When hole transport in Ca4Hf4O11 (space group No. 6) is calculated with HSE06 + SOC, the Seebeck coefficient at 900 K and a carrier concentration of 1e+18 cm⁻³ is 609 uV/K, the Seebeck coefficient at 900 K and a carrier concentration of 1e+19 cm⁻³ is 412 uV/K, the Seebeck coefficient at 900 K and a carrier concentration of 1e+20 cm⁻³ is 225 uV/K and the Seebeck coefficient at 900 K and a carrier concentration of 1e+21 cm⁻³ is 89 uV/K.